Q: What does r2SCAN+rVV10 give for Ba4As2O(001) (I4/mmm) covered by SrO(100) (Fm-3m)?
A: The work of separation is 0.526 J/m², the shortest distance across the interface is 2.70 angstrom and the interface dipole is -0.767 eV.

Q: What does r2SCAN+rVV10 give for Zr2N2S(0001) (P63/mmc) covered by Ag(111) (Fm-3m) (remark: this method failed a lab check: work of separation)?
A: The work of separation is 1.00 J/m².

Q: What does r2SCAN+rVV10 give for GdVO4(110) (I41/amd) covered by Ag3PS4(110) (Pmn21)?
A: The work of separation is 0.52 J/m², the shortest distance across the interface is 2.33 angstrom and the interface dipole is 0.18 eV.

Q: What does r2SCAN+rVV10 give for ZrO2(111) (Fm-3m) covered by V2O5(001) (P21/m)?
A: The work of separation is 0.456 J/m², the shortest distance across the interface is 2.34 angstrom and the interface dipole is 0.138 eV.

Q: What does r2SCAN+rVV10 give for CaH2(001) (Pnma) covered by Ni(110) (Fm-3m), lattice match 3 (remark: this method failed a lab check: work of separation)?
A: The work of separation is 2.20 J/m².

Task: estimate the r2SCAN+rVV10 result for Fm-3m CrN(100) on Ibam SiSe2(010).
Answer: work of separation 0.486 J/m², shortest distance across the interface 2.72 angstrom and interface dipole 0.202 eV

Task: estimate the r2SCAN+rVV10 result for ZrO2(001) (P42/nmc) covered by Ni(100) (Fm-3m) (remark: this method failed a lab check: work of separation).
Answer: work of separation 2.08 J/m²

Q: What does r2SCAN+rVV10 give for P21 HfZrO4(001) [ferroelectric hafnia (100)] on Fm-3m KF(100)?
A: The work of separation is 0.92 J/m², the shortest distance across the interface is 2.18 angstrom and the interface dipole is 2.56 eV.

Q: What does r2SCAN+rVV10 give for ZnSiAs2(101) (I-42d) covered by TaB2(0001) (P6/mmm) (remark: this method failed a lab check: work of separation)?
A: The work of separation is 2.38 J/m².

Task: estimate the r2SCAN+rVV10 result for BaTiO3(100) (P4mm) covered by TaB2(10-12) (P6/mmm) (remark: this method failed a lab check: work of separation).
Answer: work of separation 2.38 J/m²

Q: What does r2SCAN+rVV10 give for IrF3(01-12) (R-3c) covered by Ir(111) (Fm-3m) (remark: this method failed a lab check: work of separation)?
A: The work of separation is 1.52 J/m².

Task: estimate the r2SCAN+rVV10 result for Bi4Ge3O12(100) (I-43d) covered by ZrSi2(010) (Cmcm) (remark: this method failed a lab check: work of separation).
Answer: work of separation 2.26 J/m²